* rhombohedral Cd₃S₃Se₂Zn₂ in R3m: r2SCAN conventional cell volume (hexagonal axes) 727.8 Å³, number of formula units Z 3
* cubic CGaSc₃ in Pm-3m: PBE conventional cell volume 89.74 Å³, number of atoms in the cell 5
* MgZnCd5O7 in Cm: PBEsol conventional cell volume 412.5 Å³, number of formula units Z 2
* trigonal Ba₃Bi₂ in P-3m1: PET-OMat-S (machine-learned potential) conventional cell volume (Z = 1) 240.2 Å³
* rhombohedral Na₂NbO₆Ta in R3: MACE-MPA-0 (machine-learned potential) conventional cell volume (hexagonal axes) 372.2 Å³, number of formula units Z 3
* orthorhombic Br₇RbSc₂ in Cmmm: r2SCAN+D3(BJ)-ATM conventional cell volume 627.0 Å³, number of formula units Z 2
* monoclinic MgMn₂O₈P₂ in C2: r2SCAN+U conventional cell volume 300.8 Å³, number of formula units Z 2, volume per atom 11.57 Å³
* W2MoAl in Ama2: r2SCAN conventional cell volume (16 atoms) 244.5 Å³
* hexagonal B₆IrTa₂ in P-6m2: PBE conventional cell volume (Z = 1) 87.03 Å³, volume per atom 9.670 Å³
* hexagonal O₉Si₃SnSr in P-6c2: r2SCAN conventional cell volume (28 atoms) 375.2 Å³, volume per atom 13.40 Å³
* NaCdP in F-43m: PET-MAD-S 1.6 (machine-learned potential) conventional cell volume (Z = 4) 258.0 Å³
* trigonal AgAuBiNi in P3m1: HISS+SOC conventional cell volume 77.25 Å³, number of formula units Z 1
* tetragonal Cl₅FNa₂Tc in I4mm: SevenNet-0 (machine-learned potential) (remark: doubtful: it relaxed to a cell whose proportions differ from the given one's by over 8%) conventional cell volume 446.0 Å³, number of formula units Z 2
* rhombohedral Ba₆Ni₅O₁₅ in R32: r2SCAN conventional cell volume (hexagonal axes) 1088 Å³, number of atoms in the cell 78, volume per atom 13.94 Å³
* L12 PdAu3 in Pm-3m: PET-MAD-S 1.6 (machine-learned potential) conventional cell volume 68.31 Å³, number of atoms in the cell 4, volume per atom 17.08 Å³
* Cs4EuSi2Te6 in P1: PBE conventional cell volume (Z = 1) 568.9 Å³